Calculations on K2Nd(NO3)5·2H2O (Fdd2) with r2SCAN yield a bulk modulus K of 23 GPa.